DFT results

According to r2SCAN with spin–orbit coupling, chromium monoboride in Pnma, No. 62 has a chromium orbital moment m_orb for the [−0.55 1 0] spin direction of -0.011 μB and a Cr orbital magnetic moment (spin quantization axis along c) of -0.007 μB.

According to r2SCAN with spin–orbit coupling, La2CoN2 in I4/mmm, No. 139 has a Co orbital moment for magnetization along [110] of 0.077 μB.

According to r2SCAN with spin–orbit coupling, KTiVF6 in C2/c, No. 15 has a Ti orbital moment for magnetization along [1 0 −2] of -0.006 μB, a V orbital moment for magnetization along [1 0 −2] of -0.028 μB, a titanium orbital moment m_orb for the [1 0 0.12] spin direction of -0.020 μB and a vanadium orbital moment m_orb for the [1 0 0.12] spin direction of -0.026 μB.

According to r2SCAN with spin–orbit coupling, Hf3Co2Ru in P4/mmm, No. 123 has a Co orbital magnetic moment (spin quantization axis along c) of 0.067 μB, a Co orbital moment for magnetization along the a axis of 0.066 μB and a Ru orbital moment for magnetization along the a axis of 0.006 μB.

At the r2SCAN with spin–orbit coupling level, CrCo2Ir in P4/mmm shows a Cr orbital magnetic moment (spin quantization axis along c) of 0.026 μB, a Co orbital magnetic moment (spin quantization axis along c) of 0.083 μB, a Cr orbital moment for magnetization along the a axis of 0.004 μB and a Co orbital moment for magnetization along the a axis of 0.081 μB.

At the r2SCAN with spin–orbit coupling level, SrCrVO5 in C2/c shows an orbital moment μL of Cr for b-axis magnetisation of -0.029 μB.

According to r2SCAN with spin–orbit coupling, ZrFeCo2 in R-3m, No. 166 has a Co orbital magnetic moment (spin quantization axis along c) of 0.085 μB and a Co orbital moment for magnetization along the a axis of 0.079 μB.

According to r2SCAN with spin–orbit coupling, Mn2FeCo in F-43m, No. 216 has a Fe orbital moment for magnetization along the a axis of 0.055 μB and a Co orbital moment for magnetization along the a axis of 0.059 μB.

At the r2SCAN with spin–orbit coupling level, Ti6CoNi in I4/mmm, No. 139 shows a Co orbital magnetic moment (spin quantization axis along c) of 0.040 μB, a Ni orbital magnetic moment (spin quantization axis along c) of 0.004 μB, a Co orbital moment for magnetization along the a axis of 0.040 μB and a Ni orbital moment for magnetization along the a axis of 0.019 μB.

At the r2SCAN with spin–orbit coupling level, NiPd3 in Pmm2, No. 25 shows a Ni orbital magnetic moment (spin quantization axis along c) of 0.087 μB and a Ni orbital moment for magnetization along the a axis of 0.083 μB.

According to r2SCAN with spin–orbit coupling, PdCrF6 in R-3, No. 148 has a palladium orbital moment m_orb for the [−0.32 1 −0.09] spin direction of 0.064 μB, a chromium orbital moment m_orb for the [−0.32 1 −0.09] spin direction of -0.022 μB, a palladium orbital moment m_orb for the [0.93 1 0.57] spin direction of 0.071 μB and a chromium orbital moment m_orb for the [0.93 1 0.57] spin direction of -0.018 μB.

At the r2SCAN with spin–orbit coupling level, YVFe11 in Imm2, No. 44 shows a V orbital magnetic moment (spin quantization axis along c) of -0.029 μB and an orbital moment μL of V for b-axis magnetisation of -0.029 μB.

At the r2SCAN with spin–orbit coupling level, TiFe4Pd in F-43m, No. 216 shows a Ti orbital moment for magnetization along the a axis of -0.026 μB, a Fe orbital moment for magnetization along the a axis of 0.042 μB and a Pd orbital moment for magnetization along the a axis of 0.050 μB.

At the r2SCAN with spin–orbit coupling level, V5Fe6Ni in Immm shows a Ni orbital magnetic moment (spin quantization axis along c) of 0.049 μB and a Ni orbital moment for magnetization along the a axis of 0.042 μB.

According to r2SCAN with spin–orbit coupling, V2CoPt3 in Cmmm, No. 65 has an orbital moment μL of V for b-axis magnetisation of 0.007 μB, a V orbital moment for magnetization along the a axis of 0.030 μB and a Co orbital moment for magnetization along the a axis of 0.083 μB.

According to r2SCAN with spin–orbit coupling, VAuGa2 in P4/mmm, No. 123 has a V orbital magnetic moment (spin quantization axis along c) of -0.024 μB and a V orbital moment for magnetization along the a axis of -0.019 μB.